According to r2SCAN+rVV10, Cs1 Te4 Y3 [R3m] has a unit-cell volume (hexagonal axes, Z = 3) of 807.8 Å³.

According to r2SCAN, As2 Ba3 F2 Mg1 [P-1] has a unit-cell volume of 425.3 Å³ and a number of formula units Z of 2.

At the r2SCAN level, As3 O8 Tl1 [P-3] shows a unit-cell volume of 175.8 Å³ and a number of atoms in the cell of 12.

At the r2SCAN level, Ca1 Fe1 Li1 N2 [P21/c] shows a unit-cell volume of 229.6 Å³ and a number of formula units Z of 4.

At the r2SCAN+rVV10 level, C7 Cs2 N10 [P1] shows a unit-cell volume (19 atoms) of 277.8 Å³ and a volume per atom of 14.62 Å³.

At the HSE06 level, SrBi4Ti4O15 (strontium bismuth titanate) [Cmcm] shows a unit-cell volume of 1198 Å³ and a number of formula units Z of 4.

According to PET-MAD-S 1.6 (machine-learned potential), Hf1 Se5 W1 [I4mm] has a unit-cell volume (Z = 2) of 553.9 Å³ and a volume per atom of 39.56 Å³.

At the PBEsol+D3(BJ) level, Cd2 Mg1 S1 Te2 [P3m1] shows a unit-cell volume (Z = 1) of 177.3 Å³ and a volume per atom of 29.55 Å³.

According to PET-MAD-S 1.6 (machine-learned potential), Cd4HgTe5 [P3m1] has a unit-cell volume of 706.1 Å³ and a number of formula units Z of 2.

At the r2SCAN+rVV10 level, WCrSi4 [C2/m] shows a unit-cell volume of 150.3 Å³, a number of atoms in the cell of 12 and a volume per atom of 12.52 Å³.

According to PBE, B11 TiAg has a unit-cell volume (4 atoms) of 69.87 Å³.

At the PBEsol+U level, Ba1 Cd1 O1 Po1 [P63mc] shows a unit-cell volume (8 atoms) of 228.9 Å³ and a volume per atom of 28.62 Å³.

According to PBE, O6 Pb1 Sc2 Ti1 [P4/mmm] has a unit-cell volume (Z = 1) of 128.8 Å³.

According to rev-vdW-DF2, Hf1 S6 Sn2 [C2/m] has a unit-cell volume (Z = 2) of 411.9 Å³.

At the r2SCAN+rVV10 level, Ge2 In1 P1 [Pmn21] shows a unit-cell volume (Z = 2) of 192.2 Å³.

According to r2SCAN+SOC, Ag1 Cu1 Mg1 [P4/nmm] has a unit-cell volume of 94.75 Å³ and a number of formula units Z of 2.